Calculated properties

r2SCAN meta-GGA run on ZrCa₂S₄(010) (No. 55), S-terminated, with Zr beneath, from the bulk band edges finished: surface electron affinity = 4.6 eV
r2SCAN+rVV10 run on double-layer AlS finished: normal stiffness per unit area = 45.3 GPa/nm, in-plane interlayer spring constant per unit area (k_∥) = 11.2 GPa/nm, gap between the layers' outermost nuclei = 3.277 Å
OFR2 run on KAg4NBr2 (R-3m) (remark: doubtful: it includes the strain energy of another functional's geometry) finished: E_f = -0.1 eV per atom
r2SCAN+rVV10 run on lead(II) oxide (No. 42) finished: average QTAIM charge of Pb = 1.24 e, average QTAIM charge of O = -1.24 e
r2SCAN meta-GGA run on Al₂Ga₂Zn (No. 72) finished: unscreened Drude plasma energy = 6.74 eV, minimum principal-axis bare plasma energy ħω_p,min = 6.14 eV, ħω of the lowest plasmon = 14.03 eV, plasmonic quality factor −ε_1/ε_2 at 633 nm = 0.86, solar absorptance of an opaque sample = 19 %, visible light transmission (VLT) through a 10 nm film = 9 %
r2SCAN meta-GGA run on AlB5N6 (P3m1) finished: unit-cell edge length a = 2.645 Å, c-axis length = 13.14 Å, ρ_calc = 3.442 g cm⁻³, mean NN distance = 1.576 Å, shortest center-to-vertex distance in the N coordination polyhedron = 1.529 Å, maximum distance from N to its first-shell neighbors = 1.618 Å
r2SCAN+U run on Ni₂Ca₃O₆ (No. 139) finished: density of states at the Fermi energy = 0.18 per eV per atom
r2SCAN meta-GGA run on Ga₂Cu₄Ca₃ (No. 12) finished: absorption cross section per unit volume of a small sphere in water from 400 to 700 nm = 32 μm²/μm³, absorption cross section per unit volume of a small sphere in water from 700 to 1350 nm = 4.8 μm²/μm³
r2SCAN meta-GGA run on CsRbK2OI2 (I4mm) finished: unit-cell edge length a = 5.427 Å, c-axis length = 18.49 Å, ρ_calc = 3.454 g cm⁻³, mean NN distance = 2.998 Å
phonons alone in r2SCAN, at 300 K run on BiSn₅Rh₆ (No. 174) finished: electron mean free path λ at 300 K (r2SCAN) = 14.5 nm
r2SCAN+rVV10 run on CrTeSe (No. 156) finished: magnetic moment on the chromium atom = 2.75 μ_B, magnetic moment on the tellurium atom = -0.20 μ_B, magnetic moment on the selenium atom = -0.18 μ_B
r2SCAN+rVV10 run on VTeSe (No. 12) (remark: metallic, and in good metals electrons carry most of the heat) finished: Pugh ratio (K/G) = 2.34, longitudinal speed of sound = 3.00 km s⁻¹, shear wave velocity = 1.56 km s⁻¹, average sound speed v_avg = 1.75 km s⁻¹, Debye temperature (Θ_D) = 181 K, minimum lattice thermal conductivity κ_min = 0.41 W/mK
r2SCAN and r2SCAN+rVV10 run on Mg₅SrSb₄ (No. 164) finished: ε_s = 20
r2SCAN meta-GGA run on NaSeO₂Cl (No. 11) finished: hole effective mass along b = 2.2 m_0, hole effective mass at 5 degrees from the direction perpendicular to the ab plane = 5.2 m_0, hole effective mass at 5° from the a axis = 10 m_0
r2SCAN meta-GGA run on ZnAg₄Y₅ (No. 123) finished: partial DOS of Y 4d states at E_F per eV and Y atom = 0.84, partial DOS of Ag 4d states at E_F per eV and Ag atom = 0.054, partial DOS of Zn 3d states at E_F per eV and Zn atom = 0.016
r2SCAN meta-GGA run on Ga₄Au₄Y₃ (No. 71) finished: interband contribution to ε_2 at 0.5 eV = 69, interband contribution to ε_2 at 0.75 eV = 52, interband contribution to ε_2 at 1 eV = 30, interband contribution to ε_2 at 1.25 eV = 21, interband contribution to ε_2 at 1.5 eV = 21, interband contribution to ε_2 at 2 eV = 12
r2SCAN meta-GGA run on Ir₆FeV (No. 123) finished: plasma energy ħω_p = 4.12 eV, Fermi velocity v_F (rms) = 3.19 ×10⁵ m/s, interconnect figure of merit ρλ = 10.9 ×10⁻¹⁶ Ω m², min. plasma freq. = 3.99 eV, ω_p,max = 4.18 eV, resistivity–mean free path product along the best axis = 10.5 ×10⁻¹⁶ Ω m²
r2SCAN meta-GGA run on Y2IrAg (P4/mmm) finished: interband contribution to ε_2 at 0.5 eV = 48, interband contribution to ε_2 at 0.75 eV = 29, interband contribution to ε_2 at 1 eV = 11, interband contribution to ε_2 at 1.25 eV = 8.7, interband contribution to ε_2 at 1.5 eV = 9.6, interband contribution to ε_2 at 2 eV = 7.7
r2SCAN meta-GGA run on TaZr₅N₆ (No. 12) finished: calculated fundamental gap including spin–orbit effects = 0.00 eV
r2SCAN meta-GGA run on lutetium hafnate (No. 12), at 300 K finished: cutoff frequency for 50% of the phonon heat transport = 43 cm-1, cutoff frequency for 90% of the phonon heat transport = 210 cm-1
r2SCAN with HSE06 band edges run on mullite-type Al₄Bi₂O₉, Pb_Bi defect, in the growth that favours it most finished: formation energy E_f of the defect with charge 0 for a Fermi level at the top of the valence band = 1.10 eV, formation energy E_f of the defect with charge -1 for a Fermi level at the top of the valence band = 2.37 eV
vdW-DF2 run on rhombohedral perovskite AlBiO₃, Te_Al defect, 1 in 8 finished: total magnetic moment per cell = 0.998 μ_B, maximum site-projected spin moment = 0.299 μ_B
r2SCAN meta-GGA run on Pt₂Sr(110) (No. 227), terminated by half a plane of Pt, with SrPt beneath finished: vacuum work function = 3.7 eV
G0W0@r2SCAN, before the exciton run on Cs2HfF6 (P-3m1) finished: calculated QP gap E_g (G₀W₀, no e–h interaction) = 12.00 eV
HSE06 hybrid DFT run on stibivanite (VSb₂O₅) (No. 15) finished: electronic part of the relative permittivity (ε_el) = 4.30, real part of the refractive index = 2.07, double refraction = 0.111, normal-incidence reflectance below the band gap = 0.122, electronic polarizability α_e = 15.2 Å³ per formula unit
r2SCAN+SOC run on CdBa₂(110) (No. 139), 14.8 Å film finished: mean density of states in a window of roughly ±0.2 eV centred on E_F = 1.097 states/eV per atom
DFT (PBEsol) run on PtGaNb₃Ta₃ (No. 148), 2 + 2 superlattice finished: E_f = -0.3 eV per atom
r2SCAN meta-GGA run on Fe2Co3Al (Cmmm) finished: bulk modulus B = 205 GPa
r2SCAN+D4 run on C₁₄H₁₄Cl₂HgN₂O (No. 2) (remark: doubtful) finished: CBM effective mass = 3.25 m_0
r2SCAN meta-GGA run on Al3O3N (Pnma) finished: highest infrared-active longitudinal optical mode frequency = 994 cm-1
r2SCAN meta-GGA run on tetragonal strontium molybdate, Sc_Mo defect, 1 in 4 finished: ΔE_sub = 4.6 eV
r2SCAN+rVV10 run on C₄H₆BCrF₅N₂ (No. 15) (remark: without LO-TO splitting) finished: highest-frequency Γ mode without LO–TO splitting = 3143 cm-1